We ran rVV10 on a two-dimensional (2D) nanosheet of monoclinic GeAsSe (space group C2/m) (5 layers thick) and found that its cleavage energy is 0.47 J/m^2.

When cubic GdPtBi (space group F4̄3m) is calculated with r²SCAN+rVV10, the Gd 5d PDOS at E_F (states/eV/Gd atom) is 0.016, the Gd 4f PDOS at E_F (states/eV/Gd atom) is 0.001, the Pt 5d PDOS at E_F (states/eV/Pt atom) is 0.001, the Bi 6s PDOS at E_F (states/eV/Bi atom) is 0.00 and the Bi 6p PDOS at E_F (states/eV/Bi atom) is 0.005.

We ran r²SCAN+D3(BJ)-ATM on a (001) slab of monoclinic TiNb₄ (space group C2/m) (8.3 Å thin film) and found that its DOS within ~0.2 eV of E_F is 1.401 states/eV per atom.

We ran r²SCAN+D4 on C6H6S6 (space group P21/c) (+2.4% uniaxial strain along [010], other dimensions held) and found that its harmonic mean of the directional hole effective masses is 3.609 m_e.

When orthorhombic Ta₂NbSi₆ (space group C222) is calculated with r2SCAN meta-GGA, the volume-normalised absorption cross-section of a small spherical particle in water over 400–700 nm is 6.7 μm²/μm³ and the volume-normalised absorption cross-section of a small spherical particle in water over 700–1350 nm is 3.3 μm²/μm³.

We ran SCAN on monoclinic BeSnPSb (space group Cc) (in the unit cell of BeSnPAs) and found that its calculated energy gap is 0.00 eV.

We ran r²SCAN+U on monoclinic Mn₂Ga₄O₉ (space group C2/c) and found that its electron effective mass at 25° from [101] is 12 m_e, its electron mass parallel to the b-axis is 14 m_e and its [101̄]-direction electron mass is 18 m_e.

When langasite-type Sr₃Ga₃NbSi₂O₁₄ is calculated with r2SCAN meta-GGA, the maximum Pockels coefficient r_max is 0.39 pm/V, the maximum n³r is 2.29 pm/V and the largest n³r divided by the dielectric constant along the field is 0.19 pm/V.

When Sr2RuGa (space group R3m) is calculated with r²SCAN+rVV10, the modulus of rigidity is 11.1 GPa, the E is 29.7 GPa, the Poisson ratio (ν) is 0.34, the density is 4.46 g/cm^3, the inverse volume compressibility is 25.3 GPa and the elastic anisotropy (universal index) is 4.0.

We ran r2SCAN meta-GGA on FeIrP (space group F-43m) and found that its N(E_F) with SOC is 0.59 per eV per atom and its atomisation energy per atom including spin-orbit effects is 5.08 eV per atom.

When tetragonal Y₂CoRu₃Si₄ (space group P4̄m2) is calculated with r2SCAN meta-GGA, the interband ε_2 at 0.5 eV is 44, the interband ε_2 at 0.75 eV is 29, the interband ε_2 at 1 eV is 23, the interband ε_2 at 1.25 eV is 16, the interband ε_2 at 1.5 eV is 13 and the interband ε_2 at 2 eV is 15.

When monoclinic C₅FeO₅ (space group C2/c) (under an applied pressure of 1 GPa) is calculated with HSE06+D3, the d_max from C to its first coordination shell is 1.146 Å and the volume strain ε_V is -8.150 %.